First-principles data

| Crystal | Symmetry | Method | Result |
|---|---|---|---|
| RuRhPt2 | Cm | r²SCAN | Ru 4d orbital occupancy per atom 7.2; Ru 4d-band center vs. E_F (occupied states) -3.00 eV; Rh 4d orbital occupancy per atom 8.2; Rh 4d-band center vs. E_F (occupied states) -3.05 eV; Pt 5d orbital occupancy per atom 8.8; Pt 5d-band center vs. E_F (occupied states) -3.96 eV |
| YFeCuGe2 | I-4m2 | r²SCAN | Y 4d orbital occupancy per atom 2.2; Y 4d-band center vs. E_F (occupied states) -2.70 eV; Fe 3d orbital occupancy per atom 6.8; Fe 3d-band center vs. E_F (occupied states) -2.43 eV; Cu 3d orbital occupancy per atom 9.7; Cu 3d-band center vs. E_F (occupied states) -3.68 eV |